First-principles data

At the harmonic phonons (r²SCAN+U, with PBEsol+U's Born charges) level, Li3NiMnO5 (space group C2/m) shows a lowest optical phonon frequency at Γ from r2SCAN+U (negative if imaginary) of 128 cm-1, a r2SCAN+U wavenumber of the highest optical mode at Γ excluding the non-analytical term of 660 cm-1, a minimum phonon frequency over cell-doubling q-points calculated with r2SCAN+U (negative values indicate imaginary modes) of 90 cm-1, a wavenumber of the largest imaginary mode at the r²SCAN+U level (written as negative, 0 if absent) of 0 cm-1, a highest lattice vibrational frequency from r2SCAN with a Hubbard U correction of 708 cm-1 and a r²SCAN+U mean phonon frequency ⟨ω⟩ of 401 cm-1.